Calculated properties

PBEsol+D3(BJ) gives orthorhombic CuGaSeTe in I2$_1$2$_1$2$_1$ a cell volume V of 374.5 Å³ and a number of formula units Z of 4.
r²SCAN gives Ti2WPd3Ge3 in Amm2 a cell volume V of 276.9 Å³ and a number of atoms in the cell of 18.
HSE06 predicts that trigonal Cs$_3$Rb$_3$Bi$_2$ in P3m1 has a cell volume V of 445.2 Å³, a number of atoms in the cell of 8 and a volume per atom of 55.65 Å³.
r²SCAN gives tetragonal NiZnGe in I4/mmm a cell volume V (12 atoms) of 175.9 Å³.
r²SCAN predicts that C15 CaNi2 in Fd-3m has a cell volume V of 360.2 Å³ and a number of formula units Z of 8.
r2SCAN+U gives TlFeO(CO3) in Pbcm a cell volume V of 385.0 Å³, a number of atoms in the cell of 28 and a volume per atom of 13.75 Å³.
r2SCAN+U+rVV10 predicts that triclinic VBr$_3$ in P$\bar{1}$ has a cell volume V (8 atoms) of 220.0 Å³ and a volume per atom of 27.50 Å³.
PBEsol predicts that hcp Zn has a cell volume V of 28.13 Å³ and a number of atoms in the cell of 2.
PET-OMat-S (machine-learned potential) gives hexagonal BaPdAs in P$\bar{6}$m2 a cell volume V of 80.66 Å³, a number of atoms in the cell of 3 and a volume per atom of 26.89 Å³.
r²SCAN predicts that trigonal Hf$_6$PtSn in P3 has a cell volume V of 490.2 Å³ and a number of atoms in the cell of 24.
r²SCAN gives K2RhCl2F4 in I4/mmm a cell volume V (Z = 2) of 348.5 Å³.
r2SCAN+rVV10 gives hexagonal Au$_3$Zn in P6$_3$/mmc a cell volume V of 130.8 Å³ and a number of atoms in the cell of 8.
PBE gives CsLiIr4B4 in P4/mmm a cell volume V (10 atoms) of 161.1 Å³.
BEEF-vdW gives hexagonal Hf$_3$CdC$_2$ in P6$_3$/mmc a cell volume V (12 atoms) of 193.6 Å³ and a volume per atom of 16.14 Å³.
r²SCAN gives TiNiRhGa in F-43m a cell volume V of 214.2 Å³ and a number of formula units Z of 4.
r²SCAN gives trigonal K$_3$InIr$_2$O$_9$ in P$\bar{3}$m1 a cell volume V (15 atoms) of 189.8 Å³.
r²SCAN gives orthorhombic Fe$_3$CoB$_3$ in Pnma a cell volume V of 240.0 Å³ and a number of atoms in the cell of 28.
PBEsol predicts that tetragonal Ag$_5$PdSn$_2$ in I4/mmm has a cell volume V (16 atoms) of 282.3 Å³.
PBEsol gives Ir2Pd3 in Immm a cell volume V of 142.8 Å³ and a number of formula units Z of 2.
r²SCAN predicts that FeSi-type OsSi has a cell volume V (8 atoms) of 108.2 Å³.
r2SCAN+rVV10 predicts that triclinic C$_{15}$H$_{15}$AsMoO$_3$Si in P$\bar{1}$ has a cell volume V of 773.3 Å³, a number of atoms in the cell of 72 and a volume per atom of 10.74 Å³.
HSE06 predicts that tetragonal AuCu$_4$ in I4/m has a cell volume V (Z = 2) of 131.9 Å³.
r²SCAN predicts that CsSr2NpO5 in Immm has a cell volume V of 329.9 Å³ and a number of formula units Z of 2.
rev-vdW-DF2 gives alpha-GeSe in Pnma a cell volume V (Z = 4) of 187.1 Å³.